First-principles data

DFT (r2SCAN) predicts that ScAlIrO₆ [P3̄1c, trigonal] (calculated at 300 K) has a κ_lat of 11 W/m·K, an isotopically pure lattice thermal conductivity of 11 W/m·K, a κL at 100 nm grain size of 6.5 W/m·K, a lattice thermal diffusivity of 4.0 mm²/s, a volumetric heat capacity at constant volume of 2.78 MJ/(m³ K) and a heat-capacity-weighted anharmonic phonon linewidth as a percentage of frequency of 1.0.